Computed values

formula & space group & method & result \\
\hline
Sr2YbAmO6 & P21/c & r²SCAN & EFG V_zz (Sr) -5.09 ×10²¹ V/m²; quadrupole asymmetry parameter for strontium 0.14; modulus of the strontium nuclear quadrupole coupling e²Qq/h 37.5 MHz; highest zero-field quadrupole resonance frequency of the Sr nuclei 6.25 MHz \\
Cs₂PtVS₄ & Fddd & r2SCAN+rVV10 & EFG V_zz (Cs) 5.58 ×10²¹ V/m²; quadrupole asymmetry parameter for cesium 0.83; modulus of the cesium nuclear quadrupole coupling e²Qq/h 0.463 MHz; highest zero-field quadrupole resonance frequency of the Cs nuclei 0.092 MHz; EFG V_zz (V) 3.08 ×10²¹ V/m²; quadrupole asymmetry parameter for vanadium 0.59 \\
Sr2P2Se6 & R-3 & r2SCAN+rVV10 & EFG V_zz (Se) 46.3 ×10²¹ V/m²; quadrupole asymmetry parameter for selenium 0.03 \\
Li₂Sn₅ & P4/mbm & r²SCAN & EFG V_zz (Li) -0.03 ×10²¹ V/m² \\
MnRh₅Zn₄ & P4/mmm & r²SCAN & EFG V_zz (Mn) -0.22 ×10²¹ V/m²; quadrupole asymmetry parameter for manganese 0.79; modulus of the manganese nuclear quadrupole coupling e²Qq/h 1.72 MHz; highest zero-field quadrupole resonance frequency of the Mn nuclei 0.471 MHz \\
MgAg₄Ga₃ & C2/m & r²SCAN & EFG V_zz (Mg) -0.55 ×10²¹ V/m²; quadrupole asymmetry parameter for magnesium 0.25; modulus of the magnesium nuclear quadrupole coupling e²Qq/h 2.64 MHz; highest zero-field quadrupole resonance frequency of the Mg nuclei 0.781 MHz \\
Tl₂Ta₂(HP₅O₁₆)(PO₄)₂ & P2₁/m & r²SCAN & EFG V_zz (Ta) -3.19 ×10²¹ V/m²; quadrupole asymmetry parameter for tantalum 0.82; modulus of the tantalum nuclear quadrupole coupling e²Qq/h 245 MHz; highest zero-field quadrupole resonance frequency of the Ta nuclei 48.7 MHz; EFG V_zz (H) 3.04 ×10²¹ V/m²; quadrupole asymmetry parameter for hydrogen 0.06 \\
Ca4Rh7P6 & Im-3m & r²SCAN & EFG V_zz (Ca) 4.64 ×10²¹ V/m²; quadrupole asymmetry parameter for calcium 0.00; modulus of the calcium nuclear quadrupole coupling e²Qq/h 4.57 MHz; highest zero-field quadrupole resonance frequency of the Ca nuclei 0.980 MHz; EFG V_zz (P) 1.90 ×10²¹ V/m²; quadrupole asymmetry parameter for phosphorus 0.00 \\
VPd6Zn5 & Cmmm & r²SCAN & EFG V_zz (V) 1.12 ×10²¹ V/m²; quadrupole asymmetry parameter for vanadium 0.78; modulus of the vanadium nuclear quadrupole coupling e²Qq/h 1.41 MHz; highest zero-field quadrupole resonance frequency of the V nuclei 0.283 MHz \\
FrIn(SeO₄)₂ & P3̄ & r²SCAN & EFG V_zz (Fr) 14.1 ×10²¹ V/m²; quadrupole asymmetry parameter for francium 0.00; EFG V_zz (In) -1.67 ×10²¹ V/m²; quadrupole asymmetry parameter for indium 0.00; modulus of the indium nuclear quadrupole coupling e²Qq/h 31.1 MHz; highest zero-field quadrupole resonance frequency of the In nuclei 5.18 MHz \\
YO & R3̄m & r²SCAN & EFG V_zz (O) -2.30 ×10²¹ V/m²; quadrupole asymmetry parameter for oxygen 0.00; modulus of the oxygen nuclear quadrupole coupling e²Qq/h 1.42 MHz; highest zero-field quadrupole resonance frequency of the O nuclei 0.427 MHz \\
MoNiIr2 & Pmmn & r²SCAN & EFG V_zz (Mo) 2.87 ×10²¹ V/m²; quadrupole asymmetry parameter for molybdenum 0.40; modulus of the molybdenum nuclear quadrupole coupling e²Qq/h 1.53 MHz; highest zero-field quadrupole resonance frequency of the Mo nuclei 0.445 MHz; EFG V_zz (Ni) 2.69 ×10²¹ V/m²; quadrupole asymmetry parameter for nickel 0.82 \\
La₄AgAu₃ & Pm & r²SCAN & EFG V_zz (Ag) -7.34 ×10²¹ V/m²; quadrupole asymmetry parameter for silver 0.93 \\
Ba6PtIn2 & P21/c & r²SCAN & EFG V_zz (In) -5.89 ×10²¹ V/m²; quadrupole asymmetry parameter for indium 0.12; modulus of the indium nuclear quadrupole coupling e²Qq/h 110 MHz; highest zero-field quadrupole resonance frequency of the In nuclei 18.3 MHz \\
CsS₂IO₈ & C2/m & r²SCAN & EFG V_zz (Cs) -2.29 ×10²¹ V/m²; quadrupole asymmetry parameter for cesium 0.37; modulus of the cesium nuclear quadrupole coupling e²Qq/h 0.190 MHz; highest zero-field quadrupole resonance frequency of the Cs nuclei 0.040 MHz; EFG V_zz (S) -5.59 ×10²¹ V/m²; quadrupole asymmetry parameter for sulfur 0.43 \\
Hf₄CoPd & P4/mcc & r²SCAN & EFG V_zz (Hf) 17.7 ×10²¹ V/m²; quadrupole asymmetry parameter for hafnium 0.70; modulus of the hafnium nuclear quadrupole coupling e²Qq/h 1442 MHz; highest zero-field quadrupole resonance frequency of the Hf nuclei 293 MHz; EFG V_zz (Co) -0.47 ×10²¹ V/m²; quadrupole asymmetry parameter for cobalt 0.00 \\
TaMo₃Se₂S₆ & Pmm2 & r2SCAN+rVV10 & EFG V_zz (Ta) -16.4 ×10²¹ V/m²; quadrupole asymmetry parameter for tantalum 0.20; modulus of the tantalum nuclear quadrupole coupling e²Qq/h 1260 MHz; highest zero-field quadrupole resonance frequency of the Ta nuclei 269 MHz; EFG V_zz (Se) -9.40 ×10²¹ V/m²; quadrupole asymmetry parameter for selenium 0.02 \\
ScPd & Pnma & r²SCAN & EFG V_zz (Sc) 2.88 ×10²¹ V/m²; quadrupole asymmetry parameter for scandium 0.36; modulus of the scandium nuclear quadrupole coupling e²Qq/h 15.3 MHz; highest zero-field quadrupole resonance frequency of the Sc nuclei 3.24 MHz; EFG V_zz (Pd) -7.94 ×10²¹ V/m²; quadrupole asymmetry parameter for palladium 0.41 \\
C₁₅H₁₁IO₄ & P1̄ & r2SCAN+rVV10 & EFG V_zz (I) 114 ×10²¹ V/m²; quadrupole asymmetry parameter for iodine 0.14; modulus of the iodine nuclear quadrupole coupling e²Qq/h 1891 MHz; highest zero-field quadrupole resonance frequency of the I nuclei 565 MHz \\
Ni₃Ir & P6₃/mmc & r²SCAN & EFG V_zz (Ni) 1.94 ×10²¹ V/m²; modulus of the nickel nuclear quadrupole coupling e²Qq/h 7.58 MHz; highest zero-field quadrupole resonance frequency of the Ni nuclei 3.86 MHz \\
NaHg₆Tl & P4/mmm & r²SCAN & EFG V_zz (Na) -0.16 ×10²¹ V/m²; quadrupole asymmetry parameter for sodium 0.00; modulus of the sodium nuclear quadrupole coupling e²Qq/h 0.408 MHz; highest zero-field quadrupole resonance frequency of the Na nuclei 0.204 MHz; quadrupole asymmetry parameter for thallium 0.00 \\
NbAl & P4/mmm & r²SCAN & EFG V_zz (Nb) 5.74 ×10²¹ V/m²; quadrupole asymmetry parameter for niobium 0.00; modulus of the niobium nuclear quadrupole coupling e²Qq/h 44.4 MHz; highest zero-field quadrupole resonance frequency of the Nb nuclei 7.40 MHz; EFG V_zz (Al) -2.65 ×10²¹ V/m²; quadrupole asymmetry parameter for aluminum 0.00 \\
La(TeO₃)Cl & Pnma & r²SCAN & EFG V_zz (La) -12.1 ×10²¹ V/m²; quadrupole asymmetry parameter for lanthanum 0.53; modulus of the lanthanum nuclear quadrupole coupling e²Qq/h 60.1 MHz; highest zero-field quadrupole resonance frequency of the La nuclei 12.5 MHz; EFG V_zz (Te) -46.0 ×10²¹ V/m²; quadrupole asymmetry parameter for tellurium 0.26 \\
YbZr₂Ru₃ & P4/mmm & r²SCAN & EFG V_zz (Zr) 0.42 ×10²¹ V/m²; quadrupole asymmetry parameter for zirconium 0.25; modulus of the zirconium nuclear quadrupole coupling e²Qq/h 1.78 MHz; highest zero-field quadrupole resonance frequency of the Zr nuclei 0.529 MHz \\
Rh2NbIn & I4/mmm & r²SCAN & EFG V_zz (In) 3.18 ×10²¹ V/m²; quadrupole asymmetry parameter for indium 0.00; modulus of the indium nuclear quadrupole coupling e²Qq/h 59.3 MHz; highest zero-field quadrupole resonance frequency of the In nuclei 9.89 MHz \\
FeRh₄Zn₂Ga & P4/mmm & r²SCAN & EFG V_zz (Fe) -0.57 ×10²¹ V/m²; quadrupole asymmetry parameter for iron 0.00; EFG V_zz (Rh) 0.19 ×10²¹ V/m²; quadrupole asymmetry parameter for rhodium 0.82; EFG V_zz (Ga) 0.09 ×10²¹ V/m²; quadrupole asymmetry parameter for gallium 0.00 \\
HfTaCu₂Ge₄ & P4mm & r²SCAN & EFG V_zz (Hf) 1.90 ×10²¹ V/m²; quadrupole asymmetry parameter for hafnium 0.00; modulus of the hafnium nuclear quadrupole coupling e²Qq/h 155 MHz; highest zero-field quadrupole resonance frequency of the Hf nuclei 33.1 MHz; EFG V_zz (Ta) -8.83 ×10²¹ V/m²; quadrupole asymmetry parameter for tantalum 0.00 \\
Ir₂MoAl & P4/mmm & r²SCAN & EFG V_zz (Mo) 2.00 ×10²¹ V/m²; quadrupole asymmetry parameter for molybdenum 0.00; modulus of the molybdenum nuclear quadrupole coupling e²Qq/h 1.06 MHz; highest zero-field quadrupole resonance frequency of the Mo nuclei 0.319 MHz; EFG V_zz (Al) -0.33 ×10²¹ V/m²; quadrupole asymmetry parameter for aluminum 0.00 \\
MnFeSiO4 & Pnma & r2SCAN+U & EFG V_zz (Si) 1.36 ×10²¹ V/m²; quadrupole asymmetry parameter for silicon 0.79 \\
Mn3Sn2V(PO4)6 & R3 & r2SCAN+U & EFG V_zz (V) -9.78 ×10²¹ V/m²; quadrupole asymmetry parameter for vanadium 0.00; modulus of the vanadium nuclear quadrupole coupling e²Qq/h 12.3 MHz; highest zero-field quadrupole resonance frequency of the V nuclei 2.63 MHz \\
MgP4O11 & Cmce & r²SCAN & EFG V_zz (Mg) -0.185 ×10²¹ V/m²; quadrupole asymmetry parameter for magnesium 0.45; modulus of the magnesium nuclear quadrupole coupling e²Qq/h 0.889 MHz; highest zero-field quadrupole resonance frequency of the Mg nuclei 0.257 MHz \\
SrMg₃Rh & P2₁/m & r²SCAN & EFG V_zz (Sr) 5.01 ×10²¹ V/m²; quadrupole asymmetry parameter for strontium 0.71; modulus of the strontium nuclear quadrupole coupling e²Qq/h 36.9 MHz; highest zero-field quadrupole resonance frequency of the Sr nuclei 5.90 MHz; EFG V_zz (Rh) -5.13 ×10²¹ V/m²; quadrupole asymmetry parameter for rhodium 0.94 \\